Computed values

Crystal  Symmetry  Case  Functional  Film's refractive index n at 248 nm  Film's extinction coefficient k at 248 nm
Li2HfMoO6  R3  gap: HSE06, wavelength: 248, period: 100, width: 30, height: 150  r²SCAN with the gap of HSE06, with independent particles  3.03  1.56